Simulation summary

Formula, Space group, System, Functional, Remark, Result
B4P2AsSb, P-4m2, -1.5% uniaxial strain along [001], HSE06, -, theoretical Eg^dir 1.438 eV
BaAgBiTe3, "P21/m, monoclinic", -, r2SCAN + SOC, "The undoped crystal's own electrons and holes change the coefficient by 10 μV/K or more up to 10¹⁸ per cm³ at 300 K, up to 10¹⁹ at 600 K and up to 10²⁰ at 900 K, and the second set's often at heavier doping and lower temperature too. Those values, of which some even have their sign reversed, hang on the gap, and on giving electrons and holes the same relaxation time. r2SCAN usually makes a gap too narrow. HSE06 gives these bands a gap of 0.54 eV", thermoelectric power of the undoped crystal at 300 K with density-of-states scattering -516 μV/K; thermoelectric power of the undoped crystal at 600 K with density-of-states scattering -278 μV/K; thermoelectric power of the undoped crystal at 900 K with density-of-states scattering -190 μV/K
NdNi5Sn, "P63/mmc, hexagonal", -, r2SCAN, -, Bader partial charge averaged over Nd sites 1.48 e; Bader partial charge averaged over Ni sites -0.32 e; Bader partial charge averaged over Sn sites 0.14 e
V3Ru7, "Immm, orthorhombic", -, r2SCAN, -, plasma energy ħω_p 3.81 eV; root mean square (RMS) electron velocity on the Fermi surface 3.03 ×10⁵ m/s; ρλ 11.6 ×10⁻¹⁶ Ω m²; min. plasma freq. 3.03 eV; largest intraband plasma frequency 4.23 eV; ρλ product along the best axis 8.76 ×10⁻¹⁶ Ω m²
copper zinc tin sulphide, "P-42c, tetragonal", 300 K, r2SCAN, -, a-axis lattice thermal conductivity of a single 100 nm grain 3.7 W/m-K; lattice contribution to the thermal conductivity along b within one grain of size 100 nm 3.7 W/m-K; κL along c in a single 100 nm grain 3.8 W/m-K
CaLa2Ru, P21/m, -, r2SCAN, -, Bader partial charge averaged over Ca sites 0.16 e; Bader partial charge averaged over La sites 0.70 e; Bader partial charge averaged over Ru sites -1.56 e
KInS2, "I-4m2, tetragonal", -, PBEsol, -, ΔHf -0.93 eV atom⁻¹
Zn3P2S8, "P-4n2, tetragonal", "neutral phosphorus-site vacancy, μ_P at the P-rich limit", r2SCAN, ends as S on P's site beside a vacancy of S, formation energy before relaxation 7.18 eV; change in total magnetization 1 μ_B
RbTlZn2Br6, "C2/c, monoclinic", -, r2SCAN+rVV10, -, theoretical smallest direct gap 4.28 eV; theoretical electronic band gap Eg with SOC included 3.83 eV
Cu3AuAl2, "I41/amd, tetragonal", -, r2SCAN, -, stiffness coefficient c11 182 GPa; stiffness coefficient c12 147 GPa; stiffness coefficient c13 112 GPa; stiffness coefficient c33 220 GPa; stiffness coefficient c44 83.6 GPa; stiffness coefficient c66 97.8 GPa
CaRh3GaGe, "P-6m2, hexagonal", -, r2SCAN, -, C_abs/V of a small sphere in water (400–700 nm) 23 μm²/μm³; C_abs/V of a small sphere in water (700–1350 nm) 4.4 μm²/μm³
ScNi4As2, "P42/mnm, tetragonal", -, PET-MAD-S 1.6 (machine-learned potential), -, cell volume per atom 13.2 Å³ per atom
Mg5NiCu4, "P4/mmm, tetragonal", -, r2SCAN, -, shear modulus of elasticity 39.8 GPa; modulus of elasticity 102 GPa; Poisson's coefficient ν 0.29; calculated density 4.84 g/cm³; K 79.9 GPa; universal anisotropy index (5G_V/GR + KV/KR − 6) 3.1
IrSn3S, C2/c, -, r2SCAN, -, 3p-projected electron count per S site in the occupied bands 4.6; band center ε_3p − E_VBM of occupied S states -3.74 eV
YAg8Zn4, I4/mmm, -, r2SCAN, -, Bader partial charge averaged over Y sites 1.78 e; Bader partial charge averaged over Ag sites -0.29 e; Bader partial charge averaged over Zn sites 0.14 e
NaFe(PO4)F, "Pbcn, orthorhombic", -, r2SCAN+U shifted to the HSE06 gap, -, refractive index na at 589 nm 1.70; refractive index along the b axis at 589 nm 1.71; refractive index at 589 nm for light polarized along c 1.70
chalcopyrite AgInS2, I-42d, "Rh substituting for In, 1 in 8", r2SCAN+rVV10, "doubtful: the moment doesn't fit the electron count, so bands are partly filled on this k-mesh", total magnetization of the cell 0.815 μ_B; max. atomic spin moment ms 0.453 μ_B
disodium diselenide, "P63/mmc, hexagonal", "(10-11) surface, top layer half a layer of Na, then Na and Se", r2SCAN+rVV10, -, surface energy per unit area 0.44 J/m²
GaAs/In0.125Al0.5Ga0.375As0.6875P0.3125 on GaAs(001), -, -, HSE06 + SOC, -, ΔEc (second layer relative to the first layer) 0.254 eV; ΔEv (first layer relative to the second layer) 0.406 eV; theoretical energy gap of the first layer 1.30 eV; theoretical energy gap of the second layer 1.96 eV
Ca3Mg2Ni7, "R-3m, rhombohedral", -, r2SCAN, -, zz component of the Mg electric-field-gradient tensor in its principal axis system -2.23 ×10²¹ V/m²; asymmetry parameter of the electric field gradient at Mg 0.00; magnitude of the Mg quadrupole coupling constant 10.7 MHz; Mg NQR frequency ν_NQR (highest line) 3.22 MHz
C15H9Cl2NO3, "P-1, triclinic", -, r2SCAN+rVV10, -, shortest C–H distance 1.08 Å; shortest C–O distance 1.23 Å; shortest O–N distance 1.23 Å; NN C–C separation 1.35 Å; shortest C–Cl distance 1.73 Å
Lu5Co4Cu, P4/mmm, -, PET-OMat-S (machine-learned potential), -, softest optical mode frequency at q = 0 (negative if unstable) 38.00 cm⁻¹
Er2Ti2O7, Fd-3m, (211) surface, RPBE, -, "RPBE E_ads(H2, molecular) -0.09 eV"
K2TlPaF8, I-4m2, -, r2SCAN, -, ΔE_hull 6 meV/atom; E_coh per atom 4.89 eV atom⁻¹; calculated density 5.13 g/cm³; heat of formation with spin-orbit effects included -3.448 eV atom⁻¹